{"formula": "La3Ni8Cu", "sg": "R3m", "xc": "r2SCAN", "colour CIELAB (L*)": 79, "colour CIELAB (a*)": 0.00, "colour CIELAB (b*)": 2, "colour CIELAB (C*)": 2}
{"formula": "Mg2MoN3", "sg": "C2/c", "xc": "SOGGA", "density of states within about 0.4 eV of the Fermi level [states/eV per atom]": 0.170}
{"formula": "ZrSnO3", "sg": "P2_1/c", "xc": "HSE06", "calculated least direct gap [eV]": 1.95, "calculated band gap with spin-orbit coupling [eV]": 1.89, "density [g/cm³]": 6.00, "energy above competing phases [meV/atom]": 35}
{"formula": "Zr3Al3C5(0001) [P6_3/mmc]/CaSnO3(010) [Pnma] interface", "xc": "r²SCAN+rVV10", "remark": "this method failed a lab check: work of separation", "work of separation [J/m²]": 3.39}
{"formula": "Sr3B6O11F2", "sg": "P2_1", "xc": "r2SCAN", "calculated least direct gap [eV]": 6.08}
{"formula": "Sr5CaTe6", "sg": "C2/m", "case": "conduction electrons", "xc": "HSE06 with spin–orbit coupling", "highest power factor over relaxation time (300 K) [×10¹⁰ W/(m K² s)]": 10, "highest power factor over relaxation time (600 K) [×10¹⁰ W/(m K² s)]": 27, "highest power factor over relaxation time (900 K) [×10¹⁰ W/(m K² s)]": 47}
{"formula": "Pd5Si", "sg": "P-62m", "xc": "r2SCAN", "remark": "doubtful: it includes the strain energy of another functional's geometry", "formation energy [eV/atom]": -0.24}
{"formula": "Ge2AsS2", "sg": "C2/m", "case": "conduction electrons", "xc": "HSE06 with spin–orbit coupling", "Seebeck coefficient at 600 K (doping 1e+18 per cm³) [μV/K]": 10, "Seebeck coefficient at 600 K (doping 1e+19 per cm³) [μV/K]": 10, "Seebeck coefficient at 600 K (doping 1e+20 per cm³) [μV/K]": 10, "Seebeck coefficient at 600 K (doping 1e+21 per cm³) [μV/K]": 16}
{"formula": "LaPd2ZnAl", "sg": "I-4m2", "xc": "r2SCAN", "shear modulus [GPa]": 15.3, "Young's modulus [GPa]": 43.6, "Poisson ratio": 0.43, "density [g/cm³]": 7.51, "hydrostatic bulk modulus [GPa]": 98.5, "universal anisotropy index": 3.5}
{"formula": "TiV2C2", "sg": "Immm", "xc": "r²SCAN+DMFT at 600 K with a fixed double counting, paramagnetic", "paramagnet's gap by DMFT [eV]": 0.0, "mass enhancement by DMFT": 1.18, "largest instantaneous local moment along one axis by DMFT [μB]": 1.74, "paramagnet's largest lasting local moment along one axis by DMFT [μB]": 0.07}
{"formula": "2H delafossite CuAlO2", "case": "Sm replacing Cu", "xc": "HSE06", "remark": "further charges may be stable; 4f levels left out", "transition level above valence band (+2/+1) [eV]": 2.26, "transition level below conduction band (+2/+1) [eV]": 1.23, "transition level above valence band (+1/0) [eV]": 2.90, "transition level below conduction band (+1/0) [eV]": 0.59}
{"formula": "GeSn2S2Se4", "sg": "P3m1", "case": "in the unit cell of NbSn2S2Se4", "xc": "r²SCAN+rVV10", "remark": "without LO-TO splitting", "highest zone-center phonon frequency [cm-1]": 352}
{"formula": "Pd(001) on CuAlO2(01−12) (delafossite structure)", "xc": "r²SCAN+rVV10", "remark": "this method failed a lab check: a work of adhesion's change between two substrates", "work of separation [J/m²]": 1.44, "work of adhesion (at most twice the metal's surface energy) [J/m²]": 1.44, "contact angle [degrees]": 108}
{"formula": "Sc3CoIn2", "sg": "P4/mmm", "case": "at 15 GPa", "xc": "TASK", "remark": "doubtful", "largest spin moment on one atom [μB]": 1.126}
{"formula": "Fe4Ni2InGa", "sg": "P-4m2", "case": "in the unit cell of Fe4Ni2AlGa", "xc": "r2SCAN", "net magnetic moment [μB/atom]": 1.32}
{"formula": "Nb6Cu7", "sg": "R-3m", "xc": "HSE06", "remark": "without LO-TO splitting", "highest zone-center phonon frequency [cm-1]": 303}
{"formula": "SrCd2Sb2", "sg": "P-3m1", "case": "absolute temperature 300 K", "xc": "r²SCAN+rVV10", "cubic forces at classical thermal displacements percent of harmonic": 24, "four phonon percent of heat carrying phonons scattering": 13, "tunnelling percent of conductivity": 4}
{"formula": "TaNiGa", "sg": "P-62m", "case": "under biaxial strain of -1% in the (0001) plane", "xc": "PET-OMat-S (machine-learned potential)", "energy relative to the unstrained cell [meV/atom]": 1.534, "mean in-plane stress, positive in tension [GPa]": -2.130}
{"formula": "BaAgSb(0001) [P6_3/mmc] on a MoSe2(0001) [P6_3/mmc] substrate", "xc": "r²SCAN+rVV10 with HSE06 band edges", "valence offset (film less substrate) [eV]": 1.64, "conduction offset (film less substrate) [eV]": 0.593}
{"formula": "ordered AlP0.875As0.125", "sg": "P3m1", "xc": "HSEsol", "calculated band gap [eV]": 2.27}
{"formula": "BaSi", "sg": "Cmcm", "xc": "r²SCAN with spin–orbit coupling", "remark": "The undoped crystal's own electrons and holes change the coefficient by 10 μV/K or more up to 10²⁰ per cm³ at 300 K, up to 10²⁰ at 600 K and up to 10²¹ at 900 K, and the second set's often at heavier doping and lower temperature too. Those values, of which some even have their sign reversed, hang on the overlap, and on giving electrons and holes the same relaxation time. r2SCAN can close a real gap. HSE06 gives these bands no gap", "undoped Seebeck coefficient (a, 300 K) [μV/K]": -1, "undoped Seebeck coefficient (a, 600 K) [μV/K]": 0, "undoped Seebeck coefficient (a, 900 K) [μV/K]": -4, "undoped Seebeck coefficient (b, 300 K) [μV/K]": -41, "undoped Seebeck coefficient (b, 600 K) [μV/K]": -81, "undoped Seebeck coefficient (b, 900 K) [μV/K]": -112}
{"formula": "Sc3NiIn5", "sg": "P-62m", "xc": "r2SCAN", "plasma frequency [eV]": 2.53, "rms Fermi velocity [×10⁵ m/s]": 3.81, "resistivity times mean free path [×10⁻¹⁶ Ω m²]": 31.4, "lowest plasma frequency [eV]": 2.21, "highest plasma frequency [eV]": 2.67, "resistivity times mean free path along best axis [×10⁻¹⁶ Ω m²]": 29.3}
{"formula": "LaNiB4", "sg": "I4/mmm", "xc": "r2SCAN", "elastic constant (C11) [GPa]": 347, "elastic constant (C12) [GPa]": 108, "elastic constant (C13) [GPa]": 71.0, "elastic constant (C33) [GPa]": 440, "elastic constant (C44) [GPa]": 139, "elastic constant (C66) [GPa]": 162}
{"formula": "Lu5N4", "sg": "R-3m", "xc": "r²SCAN+D3(BJ)", "lowest optical phonon at the zone centre (negative if imaginary) [cm⁻¹]": 49.90}
{"formula": "MgMn(CO3)2", "sg": "R-3", "xc": "r²SCAN+U and HSE06", "highest polar longitudinal frequency [cm-1]": 1589}
{"formula": "V3Cr3Mn2", "sg": "Pmmm", "xc": "r2SCAN", "field gradient Vzz (Mn) [×10²¹ V/m²]": 1.65, "field gradient's asymmetry (Mn)": 0.47, "quadrupole coupling size (Mn) [MHz]": 13.2, "highest NQR line (Mn) [MHz]": 3.81}
{"formula": "ScFeC", "sg": "C2/m", "xc": "r2SCAN", "plasma frequency [eV]": 2.81, "rms Fermi velocity [×10⁵ m/s]": 2.99, "resistivity times mean free path [×10⁻¹⁶ Ω m²]": 19.7, "lowest plasma frequency [eV]": 1.70, "highest plasma frequency [eV]": 3.69, "resistivity times mean free path along best axis [×10⁻¹⁶ Ω m²]": 12.1}
{"formula": "Ba3ZnO4", "sg": "Pmc2_1", "xc": "r2SCAN", "shear modulus [GPa]": 27, "Young's modulus [GPa]": 72}
{"formula": "HfZrO4", "sg": "Pc", "case": "Y on Hf's site next to Y on Zr's site, an ordered alloy", "xc": "PBE0", "remark": "the host may rearrange around Y_Hf–Y_Zr(+1); the host may rearrange around Y_Hf(+1)", "binding energy (positive if they attract) (Y_Hf(+1) + Y_Zr(0) → Y_Hf–Y_Zr(+1)) [eV]": 0.62}
{"formula": "ordered NiGe0.75Si0.25", "sg": "P2_1/m", "case": "absolute temperature 300 K", "xc": "r2SCAN", "remark": "metallic, and in good metals electrons carry most of the heat; the lattice part leaves out scattering by electrons, so may be too high", "electronic thermal conductivity by Wiedemann Franz at 300 K (PBEsol) [W/(m K)]": 69, "lattice thermal conductivity (a) [W/(m K)]": 7.0, "lattice thermal conductivity (b) [W/(m K)]": 5.8, "lattice thermal conductivity (c) [W/(m K)]": 5.5}
{"formula": "NiFe(BO3)2", "sg": "R-3", "xc": "HSE06", "sizes of the largest moments within atomic spheres (Fe) [μB]": 3.98, "sizes of the largest moments within atomic spheres (Ni) [μB]": 1.51}
{"formula": "Mo2C", "sg": "P-31m", "xc": "r2SCAN", "mean on site force constant (Mo) [N/m]": 234, "mean on site force constant (C) [N/m]": 266}